DFT-PBEsol gives the Ni-Sn compound Ni7Sn (Fm-3m) (under 3 GPa pressure) a net magnetization of 0.29 μB/atom. hybrid DFT (HSE06) gives Cr2SiO4 (Fddd) a net magnetization of 0.00 μB/atom. r²SCAN+rVV10 predicts that scandium titanium nitride (ScTi5N6) (C2/m) has a net magnetization of 0.00 μB/atom. DFT (r2SCAN) gives barium gallium oxide (Ba6Ga5O) (R-3c) a net magnetization of 0.08 μB/atom.